{"formula": "glassy Al0.29Ti0.27Zr0.25Hf0.19O1.855", "xc": "r2SCAN+rVV10", "remark": "a learned potential made the glass", "specific mass [g/cm3]": 5.39}
{"formula": "VB2", "sg": "I41/amd, no. 141", "xc": "r²SCAN", "volumetric mass density [g/cm3]": 5.18, "energy relative to the most stable decomposition products [meV atom⁻¹]": 15, "E_coh [eV per atom]": 6.44, "total density of states (TDOS) at EF [per eV per atom]": 0.45, "expt.": "VB2 (AlB2 type, P6/mmm): density = 5.1 g/cm³ (X-ray density); VB2 (P6/mmm): cohesive energy = 438.2 kcal/mol (derived from the formation enthalpy)"}